Computed values

Compound	Symmetry	Case	Method	Remark	Result
fluorite-type H2Lu	Fm-3m	-	AM05	-	density of states within about 0.2 eV of the Fermi level 0.191 states/eV per atom; mean Fermi velocity 7.244 10⁵ m/s
BiCNY3	P-3m1	-	r2SCAN	-	unscreened plasma energy of free electrons 3.79 eV; least unscreened plasma energy over polarisations 0.32 eV; lowest plasmon 12.87 eV; sunlight absorbed by an opaque piece 50 %; daylight through a 10 nm film 42 %; width of hyperbolic range 0.00 eV
LiS2Tm	R-3m	-	PET-OMat-S (machine-learned potential)	without LO-TO splitting	highest zone-center phonon 281 cm⁻¹
InMg2N4P	Pmn2_1	antisite indium on the nitrogen sublattice (InN), Wyckoff position 4b at (0.21, 0.82, 0.1)	r2SCAN with HSE06 band edges	further charges may be stable	unpaired electrons (charge +4) 0.00; unpaired electrons (charge +3) 1; unpaired electrons (charge +2) 0.00; unpaired electrons (charge +1) 1; unpaired electrons (charge 0) 0.00; unpaired electrons (charge -1) 1
CO5Sc6	C2/m	-	r2SCAN	-	elastic constant (C46) 16.4 GPa
Ge5S5SnTe	P3m1	-	r2SCAN	doubtful: it relaxed to a cell whose proportions differ from the given one's by over 8%	lowest optical phonon at the zone centre (negative if imaginary) 14.42 cm⁻¹
Cd2Sn2SbP3	C2	Sn on Cd's site, in the growth that favours it most	r2SCAN+rVV10 with HSE06 band edges	further charges may be stable	formation energy with Fermi level at valence band top (charge +2) -0.22 eV; formation energy with Fermi level at valence band top (charge +1) 0.44 eV; formation energy with Fermi level at valence band top (charge 0) 1.18 eV
HfZrAuC	R3m	-	r2SCAN	-	absorption of a small sphere in water (400 to 700 nm) 17 μm²/μm³; absorption of a small sphere in water (700 to 1350 nm) 5.9 μm²/μm³